monoclinic AcTe3S (P21/m); r2SCAN+rVV10; decomposition energy (negative if stable): 35 meV atom⁻¹; DOS at E_F: 0.21 per eV per atom
monoclinic strontium disulfide (SrS2) (C2/c); DFT (r2SCAN); decomposition energy (negative if stable): 26 meV atom⁻¹
cubic cobalt(II) oxide (Fm-3m); r2SCAN+U; decomposition energy (negative if stable): 5 meV atom⁻¹
monoclinic Mn2VO4 (C2/m); DFT (r2SCAN); decomposition energy (negative if stable): 6 meV atom⁻¹
cubic LiMnAuAl (F-43m); DFT (r2SCAN); decomposition energy (negative if stable): 9 meV atom⁻¹; DOS at E_F: 0.16 per eV per atom
tetragonal YP2O6F (I-42d); DFT (r2SCAN); decomposition energy (negative if stable): 2 meV atom⁻¹
monoclinic BaBiO2I (C2/m); r2SCAN+rVV10; decomposition energy (negative if stable): 23 meV atom⁻¹
KLa2I5 (I4/mcm); HSE06+D3; decomposition energy (negative if stable): 51 meV atom⁻¹
rhombohedral KSnBiAs2 (R3m); r2SCAN+rVV10; decomposition energy (negative if stable): -15 meV atom⁻¹
rhombohedral TlMnCl4 (R-3); r2SCAN+U+rVV10 (remark: with spin-orbit coupling); decomposition energy (negative if stable): 90 meV atom⁻¹
monoclinic Mo2TcO8 (C2/m); r2SCAN+rVV10; decomposition energy (negative if stable): 37 meV atom⁻¹
rhombohedral PtTe (R-3m); r2SCAN+D4; decomposition energy (negative if stable): -6 meV atom⁻¹; DOS at E_F: 0.44 per eV per atom
hexagonal Hf3Zr3ReBi2 (P-62m); DFT (r2SCAN); decomposition energy (negative if stable): 24 meV atom⁻¹; DOS at E_F: 0.86 per eV per atom
orthorhombic Ta2MoH2 (Imm2); DFT (r2SCAN); decomposition energy (negative if stable): 34 meV atom⁻¹; DOS at E_F: 0.26 per eV per atom
trigonal Ba2Sr5I12 (P-3m1); DFT (r2SCAN); decomposition energy (negative if stable): 58 meV atom⁻¹; crystal binding energy relative to isolated atoms: 3.32 eV per atom
Be2PN3 (Cmc21); DFT (r2SCAN); decomposition energy (negative if stable): 35 meV atom⁻¹; crystal binding energy relative to isolated atoms: 5.36 eV per atom
trigonal Li3CoFe5F18 (P321); r2SCAN+U; decomposition energy (negative if stable): 34 meV atom⁻¹
triclinic Sr3LaCrTc3O12 (P1); r2SCAN+U; decomposition energy (negative if stable): 11 meV atom⁻¹
hexagonal LuRh3B2 (P6/mmm); r2SCAN+rVV10; decomposition energy (negative if stable): 1 meV atom⁻¹; DOS at E_F: 0.34 per eV per atom
RbCuCoF6 (Cc); r2SCAN+U; decomposition energy (negative if stable): 1 meV atom⁻¹
monoclinic RbTl2BS3 (P21/m); r2SCAN+rVV10; decomposition energy (negative if stable): -7 meV atom⁻¹
trigonal Th4Si3Cl2 (P-3m1); r2SCAN+rVV10; decomposition energy (negative if stable): 27 meV atom⁻¹; DOS at E_F: 0.55 per eV per atom
tetragonal europium orthotantalate (EuTaO4) (I41/a); DFT (r2SCAN); decomposition energy (negative if stable): 15 meV atom⁻¹
trigonal ordered Mg2.5Zn0.5As2 (P3m1); r2SCAN+rVV10; decomposition energy (negative if stable): 17 meV atom⁻¹
cubic YOs2 (Fd-3m); DFT (PBE); decomposition energy (negative if stable): 41 meV atom⁻¹
triclinic NaGaSe2S2 (P1); r2SCAN+rVV10; decomposition energy (negative if stable): 187 meV atom⁻¹
monoclinic Mg(OH)2·H2O (C2); vdW-DF-cx; decomposition energy (negative if stable): 45 meV atom⁻¹
triclinic H4POBr (P1); r2SCAN+D4; decomposition energy (negative if stable): 130 meV atom⁻¹
monoclinic Li2Si5O11 (C2); r2SCAN+rVV10; decomposition energy (negative if stable): 29 meV atom⁻¹
TeO2 (P-421m); DFT (r2SCAN); decomposition energy (negative if stable): 7 meV atom⁻¹
Na3TbTl4 (R32); DFT (r2SCAN); decomposition energy (negative if stable): -7 meV atom⁻¹; DOS at E_F: 0.42 per eV per atom
orthorhombic barium aluminate (BaAl2O4) (Ama2); DFT (r2SCAN); decomposition energy (negative if stable): -24 meV atom⁻¹